Calculated properties

## film of TaS₂(0001) on La₂SiO₅(010)
r2SCAN+rVV10 results
remark: this method failed a lab check: work of separation
W_sep: 0.457 J m⁻²

## film of CoF₂(100) on hexagonal Si₃N₄(101̄0)
r2SCAN+rVV10 results
W_sep: 2.29 J m⁻²
minimum interfacial distance: 1.57 Å
potential step due to the interface dipole: 0.81 eV

## film of PtSi(100) on Ni₃Sn₄(201̄)
r2SCAN+rVV10 results
W_sep: 2.64 J m⁻²
minimum interfacial distance: 2.16 Å
work function of PtSi minus that of Ni₃Sn₄: 0.630 eV

## P63/mmc Re(0001) on P4/nmm LiOH(001)
r2SCAN+rVV10 results
remark: this method failed a lab check: work of separation
W_sep: 0.460 J m⁻²

## Ir(111)/TiSi(210) interface
r2SCAN+rVV10 results
remark: this method failed its lab check
W_sep: 4.72 J m⁻²
W_ad (capped at 2γ_metal): 4.72 J m⁻²
angle of contact: 51 deg

## film of Ti₂Se(010) on SrY₂O₄(100)
r2SCAN+rVV10 results
remark: this method failed a lab check: work of separation
W_sep: 1.61 J m⁻²

## Fm-3m K2PdCl6(110) on Pm-3m BaSnO3(110)
r2SCAN+rVV10 results
W_sep: 0.365 J m⁻²
minimum interfacial distance: 2.42 Å
potential step due to the interface dipole: 0.104 eV

## P21/c Ca3WO6(10-1) on F-43m InP(110)
r2SCAN+rVV10 results
W_sep: 1.27 J m⁻²
minimum interfacial distance: 2.10 Å
potential step due to the interface dipole: -1.09 eV

## film of Al₄C₃(0001) on InSb(111)A
r2SCAN+rVV10 results
W_sep: 0.57 J m⁻²
minimum interfacial distance: 2.66 Å

## film of ScRh₃(100) on Ag₃PO₄(100)
r2SCAN+rVV10 results
remark: this method failed a lab check: work of separation
W_sep: 2.90 J m⁻²

## film of ZnSe(110) on Si(110)
r2SCAN+rVV10 results
W_sep: 1.99 J m⁻²
minimum interfacial distance: 2.33 Å
potential step due to the interface dipole: -0.322 eV

## film of YPt₃(100) on Hf₅Te₄(110)
r2SCAN+rVV10 results
W_sep: 2.63 J m⁻²
minimum interfacial distance: 2.55 Å
work function of YPt₃ minus that of Hf₅Te₄: 1.63 eV

## Rh(111)/LaInO₃(100) interface
r2SCAN+rVV10 results
remark: this method failed a lab check: a work of adhesion's change between two substrates
W_sep: 1.85 J m⁻²
W_ad (capped at 2γ_metal): 1.85 J m⁻²
angle of contact: 108 deg

## film of PbS(100) on Cu₃TaTe₄(100)
r2SCAN+rVV10 results
W_sep: 0.70 J m⁻²
minimum interfacial distance: 2.19 Å
potential step due to the interface dipole: -0.20 eV

## film of cubic NbN(100) on AlSb(100)
r2SCAN+rVV10 results
remark: this method failed a lab check: work of separation
W_sep: 1.31 J m⁻²

## film of Ba₃GeO(010) on AlGaN₂(100) [wurtzite (11-20)]
r2SCAN+rVV10 results
W_sep: 1.26 J m⁻²
minimum interfacial distance: 1.77 Å
potential step due to the interface dipole: -1.41 eV

## film of cubic NbN(100) on As₂Te₃(001)
r2SCAN+rVV10 results
remark: this method failed a lab check: work of separation
W_sep: 1.27 J m⁻²

## I4/mmm ZrAl3(001) on I-42d ZnSnAs2(110)
r2SCAN+rVV10 results
remark: this method failed a lab check: work of separation
W_sep: 1.67 J m⁻²

## film of TiAl₃(112) on cubic ZnS(110)
r2SCAN+rVV10 results
remark: this method failed a lab check: work of separation
W_sep: 1.11 J m⁻²

## film of Li₂O(111) on hexagonal BN(0001)
r2SCAN+rVV10 results
W_sep: 0.309 J m⁻²
minimum interfacial distance: 2.70 Å
potential step due to the interface dipole: 0.172 eV

## film of Ta(110) on CdGeAs₂(110)
r2SCAN+rVV10 results
remark: this method failed a lab check: work of separation
W_sep: 2.97 J m⁻²

## film of Mg(101̄1) on ScPO₄(110), fit 2
r2SCAN+rVV10 results
remark: this method failed a lab check: work of separation
W_sep: 0.789 J m⁻²

## film of Ta₂O₅(100) on SrMg₂Bi₂(0001)
r2SCAN+rVV10 results
W_sep: 0.76 J m⁻²
minimum interfacial distance: 2.04 Å

## film of TiO(201) on Sr(101̄1)
r2SCAN+rVV10 results
W_sep: 1.89 J m⁻²
minimum interfacial distance: 2.46 Å
work function of TiO minus that of Sr: 0.01 eV